Simulation summary

Q: What does PBE give for AlVC2 [R-3m, No. 166]?
A: The unit cell volume (hexagonal axes) is 111.2 Å³ and the number of atoms in the cell is 12.

Q: What does r2SCAN+rVV10 give for C2H6N4O2 [P21/c, No. 14]?
A: The unit cell volume is 224.5 Å³ and the number of formula units Z is 2.

Q: What does PBEsol give for Pt2NiAl3 [P-4m2]?
A: The unit cell volume (6 atoms) is 98.11 Å³ and the volume per atom is 16.35 Å³.

Q: What does r2SCAN+rVV10+SOC give for MgSbO2F [P21/m, No. 11]?
A: The unit cell volume is 130.9 Å³ and the number of atoms in the cell is 10.